DFT results

crystal  symmetry  case  theory  remark  harmonic mean of the directional hole effective masses [m_0]
Al5Ga3N8  C222  -0.75% uniaxial strain along [100]  HSE  doubtful  0.558
CsSnSbBr6  P312  -  TM  doubtful  7.521
KY2NbO6 (potassium yttrium niobium oxide)  C2/m  -  r²SCAN  doubtful  1.865
ZrGeO4  I41/amd  -  SCAN+rVV10  -  2.526
CrGe2  P6222  -  r²SCAN  -  1.362
Ba3Mg3AsN2H3  R3  -  HISS  doubtful  2.326
AgAlSe2 (silver aluminum selenide)  Ibam  -  r2SCAN+D4  -  1.116
ordered PbMgS0.5Se1.5  P3m1  -  GLLB-SC  doubtful  0.670
K2CuC2O6  Fdd2  at 6 GPa  r2SCAN+D3(BJ)  doubtful: the result may have an error that comes from the set-up or the analysis  4.491
KSr2O6I  R-3  -  r2SCAN+D3(BJ)  -  2.696
Ga2Ge2O7  Fd-3m  -  r2SCAN+D3(BJ)  doubtful  1.585
C7H4BrNO  P21  -  r2SCAN+D3(BJ)  doubtful  8.973